First-principles data

compound; space group; method; superconducting transition temperature from anisotropic Eliashberg theory with the r2SCAN functional [K]
TmZr2Sn; No. 63; anisotropic Eliashberg theory in r2SCAN; 0.0